Calculations on B3 AlP with r2SCAN meta-GGA yield a unit cell volume of 164.7 Å³ and a number of atoms in the cell of 8.
With optB86b-vdW, we obtain for cubic HgF<sub>2</sub> a unit cell volume (Z = 4) of 174.0 Å³.
With MACE-MPA-0 (machine-learned potential), we obtain for TaMoN (space group P4/nmm) a volume of the conventional unit cell (6 atoms) of 73.50 Å³ and a volume per atom of 12.25 Å³.
Calculations on Cs16NaAg7Nd8Br48 (space group Fm-3m) with HSEsol yield a unit cell volume of 11610 Å³ and a number of formula units Z of 4.
With DFT (PBEsol), we obtain for LaYSc<sub>2</sub>O<sub>6</sub> (space group I-42m, tetragonal) a cell volume (20 atoms) of 251.1 Å³.
Calculations on Ho2Fe15Pb2 (space group R-3m) with DFT (PBE) yield a volume of the conventional unit cell (hexagonal axes) of 839.0 Å³ and a number of formula units Z of 3.
Calculations on Na<sub>3</sub>TeF (space group Pm-3m, cubic) with revTPSS yield a unit cell volume of 103.0 Å³ and a number of formula units Z of 1.
Calculations on CuAu-ordered GaAlN<sub>2</sub> (space group P-4m2, tetragonal) with PBE+D3 yield a unit cell volume of 44.18 Å³ and a number of formula units Z of 1.
Calculations on KSe<sub>8</sub> (space group I4/mmm, tetragonal) with r2SCAN+D4 yield a unit-cell volume (Z = 2) of 611.9 Å³.
Calculations on ScNpZrO6 (space group P42nm) with r2SCAN meta-GGA yield a unit-cell volume (Z = 2) of 239.0 Å³.
With DFT (PBEsol), we obtain for CaMg<sub>2</sub>Pd<sub>2</sub> (space group I4/mmm, tetragonal) a cell volume of 204.9 Å³ and a number of formula units Z of 2.
With r2SCAN+D3(BJ), we obtain for SiCl4 (space group I-43m) (remark: doubtful: two programs disagree under rev-vdW-DF2) a volume of the unit cell of 320.9 Å³ and a number of formula units Z of 2.
Calculations on Na<sub>4</sub>VO<sub>4</sub>F (space group P2<sub>1</sub>, monoclinic) with r2SCAN meta-GGA yield a conventional cell volume (20 atoms) of 297.2 Å³.
With r2SCAN meta-GGA, we obtain for Ti<sub>4</sub>Sn<sub>2</sub>CN (space group P-3m1, trigonal) a conventional cell volume (8 atoms) of 117.3 Å³.
With r2SCAN meta-GGA, we obtain for WTl2OF5 (space group I4mm) a unit-cell volume (Z = 2) of 327.9 Å³ and a volume per atom of 18.21 Å³.
Calculations on Ag with r2SCAN meta-GGA yield a unit cell volume of 69.20 Å³, a number of atoms in the cell of 4 and a volume per atom of 17.30 Å³.
With DFT (PBEsol), we obtain for HfZrS<sub>4</sub> (space group I-4m2, tetragonal) a volume of the conventional unit cell of 273.7 Å³ and a number of formula units Z of 2.
With r2SCAN+U, we obtain for VO (space group Pmmn, orthorhombic) a volume of the conventional unit cell of 40.04 Å³ and a number of atoms in the cell of 4.
Calculations on In3GaS4 (space group P3m1) with PBE+D3(BJ) yield a volume of the conventional unit cell of 199.7 Å³ and a number of formula units Z of 1.
With r2SCAN meta-GGA, we obtain for BaLaSn<sub>2</sub> (space group Cmcm, orthorhombic) a cell volume V of 579.4 Å³ and a number of formula units Z of 4.
Calculations on CrGeO4 (space group Cmmm) with r2SCAN+U yield a conventional cell volume (12 atoms) of 113.8 Å³ and a volume per atom of 9.480 Å³.
Calculations on Ag<sub>2</sub>NiPbO<sub>4</sub> (space group P2/m, monoclinic) with HISS (remark: not the ground state) yield a unit cell volume of 111.0 Å³, a number of formula units Z of 1 and a volume per atom of 13.87 Å³.
Calculations on Ba<sub>3</sub>Ca<sub>2</sub>O<sub>5</sub> (space group Cm, monoclinic) with r2SCAN meta-GGA yield a unit-cell volume of 365.6 Å³ and a number of formula units Z of 2.
With r2SCAN+rVV10, we obtain for KGaTe<sub>2</sub> (space group C2, monoclinic) a unit cell volume of 2237 Å³ and a number of formula units Z of 16.
Calculations on V<sub>3</sub>Si (space group P4<sub>2</sub>/n, tetragonal) with r2SCAN meta-GGA yield a conventional cell volume (32 atoms) of 427.2 Å³.
Calculations on Ba2TiFeO6 (space group Fm-3m) with PET-OMat-S (machine-learned potential) yield a conventional cell volume of 533.3 Å³ and a number of atoms in the cell of 40.
Calculations on W<sub>3</sub>NbSi<sub>8</sub> (space group C2/m, monoclinic) with DFT (PBEsol) yield a unit cell volume (Z = 2) of 327.6 Å³ and a volume per atom of 13.65 Å³.
Calculations on PtIn2 (space group Fm-3m) with PET-OMAD-S (machine-learned potential) yield a cell volume V (12 atoms) of 259.0 Å³.
With SCAN+rVV10, we obtain for LaOsSi<sub>3</sub> (space group I4mm, tetragonal) a unit-cell volume of 180.1 Å³ and a number of formula units Z of 2.
Calculations on Heusler Ru<sub>2</sub>HfSn (space group Fm-3m, cubic) with optB86b-vdW yield a cell volume of 262.4 Å³ and a number of formula units Z of 4.
Calculations on Lu<sub>2</sub>ZnIn (space group I4/mmm, tetragonal) with r2SCAN meta-GGA yield a volume of the conventional unit cell of 182.2 Å³ and a number of formula units Z of 2.
Calculations on Bi<sub>2</sub>Ni<sub>2</sub>S<sub>5</sub> (space group C2/m, monoclinic) with r2SCAN+rVV10 yield a conventional cell volume (Z = 4) of 708.8 Å³.